DFT results

According to r²SCAN+rVV10, HfSbSe4 [C2/m] has a Fermi-level DOS projected onto Hf 5d orbitals (per eV per Hf atom) of 0.36, a Fermi-level DOS projected onto Sb 5s orbitals (per eV per Sb atom) of 0.37, a Fermi-level DOS projected onto Sb 5p orbitals (per eV per Sb atom) of 0.041 and a Fermi-level DOS projected onto Se 4p orbitals (per eV per Se atom) of 0.29.
At the DFT (r2SCAN) level, Pt2Cu [Cmcm] shows a Fermi-level DOS projected onto Pt 5d orbitals (per eV per Pt atom) of 0.73 and a Fermi-level DOS projected onto Cu 3d orbitals (per eV per Cu atom) of 0.32.